formula; space group; method; remark; result
Pb(111) on Ti-ended Ti₂SnC(0001) (211 MAX type); -; r2SCAN+rVV10; -; "work of separation 2.75 J/m²; work of adhesion (at most twice the metal's surface energy) 0.93 J/m²; contact angle 0 degrees; spacing 2.43 Å"
tetragonal FePd₆Pt₂; P4₂/mnm, tetragonal; r²SCAN; -; states at Fermi level with spin-orbit coupling 0.80 per eV per atom
half-Heusler TbNiSb; F-43m; r²SCAN; 4f levels left out; "energy above hull 0.0 meV/atom; density 8.88 g/cm³; formation energy with spin-orbit coupling -1.010 eV/atom"
hexagonal YP₂; P6/mmm, hexagonal; GGA-PBEsol; -; lowest optical phonon at the zone centre (negative if imaginary) 133.3 cm⁻¹